HSE06 gives a Fe_{Ru} center (4-fold site) in hexagonal MgRu₆As₄ (P6̄m2) (1/18 substitution) a substitutional energy of 1.81 eV.
r²SCAN gives Zr substituting for Hf (9-fold site) in Hf3CuGa3 (C2/m) (1 in 18) a substitutional energy of -0.25 eV.
PBEsol predicts that a Ga_{Au} center (site 3 of 4) in tetragonal PdAu₉Ag₂ (P4/mmm) (1/36 substitution) has a substitutional energy of -0.35 eV.
HSE06 predicts that Nb substituting for Hf in Hf4Ru7Ge6 (Im-3m) (1 in 8) has a substitutional energy of 1.67 eV.
MACE-MPA-0 (machine-learned potential) predicts that a Sb_{Bi} center (3-fold site) in orthorhombic Bi₂OS₂ (Cmc2₁) (1/12 substitution) (remark: doubtful: it relaxed to a cell whose proportions differ from the given one's by over 8%) has a substitutional energy of 0.06 eV.
LAK gives a P_{S} center (next to 3 Sn) in monoclinic HfSnS₂Se₂ (C2/m) (1/8 substitution) (remark: doubtful: it includes the strain energy of another functional's geometry) a substitutional energy of 2.47 eV.
LDA gives a Pt_{Cd} center in tetragonal CdAs₂ (I4₁22) (1/8 substitution) (remark: doubtful: it includes the strain energy of another functional's geometry) a substitutional energy of 0.78 eV.
PET-OMat-S (machine-learned potential) predicts that an As_{N} center in rhombohedral Ag₃NO₃Se (R3c) (1/4 substitution) has a substitutional energy of -1.24 eV.
HSE06 gives a Ti_{Ca} center (17-fold site) in tetragonal CaSi₃ (I4/mmm) (1/16 substitution) (remark: doubtful: it includes the strain energy of another functional's geometry) a substitutional energy of 1.54 eV.
optB86b-vdW predicts that a Ga_{Zn} center in cubic MgNi₄Zn (F4̄3m) (1/4 substitution) (remark: doubtful: it includes the strain energy of another functional's geometry) has a substitutional energy of -0.24 eV.
r²SCAN+rVV10 predicts that Br substituting for Se (site 6 of 8) in HfZrTa2Se8 (Cm) (1 in 16) has a substitutional energy of -0.34 eV.
r²SCAN+D3(BJ) predicts that a P_{C} center (site 2 of 2) in orthorhombic C₃N (Cmmm) (1/24 substitution) (remark: doubtful) has a substitutional energy of 3.63 eV.
r²SCAN gives a Mo_{Cr} center (site 2 of 2) in orthorhombic Cr₃C₂ (Cmcm) (1/18 substitution) a substitutional energy of 0.11 eV.
LDA gives Se substituting for Nb in 2H-NbS2 (P63/mmc) (1 in 8) (remark: doubtful: it includes the strain energy of another functional's geometry) a substitutional energy of 4.69 eV.
r²SCAN predicts that a Mg_{Na} center in monoclinic K₃NaCu₂As₂ (Pm) (1/4 substitution) (remark: doubtful) has a substitutional energy of 1.02 eV.
r²SCAN gives Sb substituting for Si (site 2 of 2) in SiO2 (Cc) (1 in 12) a substitutional energy of 6.52 eV.
PBEsol gives Ga substituting for Sn in Ag5InSn (P4/mmm) (1 in 4) (remark: doubtful) a substitutional energy of 0.13 eV.
vdW-DF3-opt2 gives a Ge_{Si} center (7-fold site) in rhombohedral Pd₂AuSi₄ (R3̄m) (1/28 substitution) (remark: doubtful: it includes the strain energy of another functional's geometry) a substitutional energy of 0.21 eV.
LDA predicts that a Te_{Zn} center in cubic ZnS (1/16 substitution) (remark: doubtful: it includes the strain energy of another functional's geometry) has a substitutional energy of 3.84 eV.
HSE06+D3(BJ) predicts that a Te_{Se} center (site 2 of 3) in trigonal ZrPt₂S₃Se₃ (P3m1) (1/12 substitution) has a substitutional energy of 0.30 eV.
PET-OMAD-S (machine-learned potential) gives a S_{P} center (site 2 of 3) in orthorhombic In₇P₃As₃Sb (Imm2) (1/6 substitution) a substitutional energy of -0.42 eV.
r²SCAN+SOC predicts that As substituting for Si in HfRh4Zn2Si (P4/mmm) (1 in 4) (remark: doubtful: it includes the strain energy of another functional's geometry) has a substitutional energy of 1.40 eV.
PET-OMat-S (machine-learned potential) gives a P_{Te} center (site 1 of 5) in monoclinic MgCd₅SeTe₅ (Pm) (1/10 substitution) a substitutional energy of 1.20 eV.
PBEsol gives an In_{Ge} center in tetragonal Ta₂V₂GeSi (P4mm) (1/4 substitution) a substitutional energy of 2.33 eV.
vdW-DF2 predicts that Mg substituting for Cu in CuInTe2 (Pmn21) (1 in 8) (remark: doubtful: it includes the strain energy of another functional's geometry) has a substitutional energy of -1.42 eV.
r²SCAN gives a Bi_{Ta} center in trirutile NiTa₂O₆ (1/8 substitution) a substitutional energy of 8.06 eV.
PBEsol predicts that an Y_{Zr} center in hexagonal Hf₆Zr₂Mn (P6̄2m) (1/6 substitution) has a substitutional energy of 0.55 eV.
PET-OMat-S (machine-learned potential) gives a Ru_{Cu} center in cubic NbIrCu₄ (F4̄3m) (1/16 substitution) a substitutional energy of 1.03 eV.
MACE-MPA-0 (machine-learned potential) predicts that a Fe_{Sn} center in hexagonal Ti₅Sn₃ (P6₃/mcm) (1/12 substitution) has a substitutional energy of 1.01 eV.
PBEsol gives Pb substituting for Ge in Sc2GeTe4 (C2/m) (1 in 5) (remark: doubtful: it relaxed to a cell whose proportions differ from the given one's by over 8%) a substitutional energy of -0.34 eV.
PET-MAD-S 1.6 (machine-learned potential) gives Mg substituting for In in Au3InBi2 (C2/m) (1 in 6) a substitutional energy of -0.48 eV.
PET-OMat-S (machine-learned potential) gives a Cl_{Te} center in rhombohedral Cd₂Zn₂S₃Te (R3m) (1/4 substitution) a substitutional energy of -0.91 eV.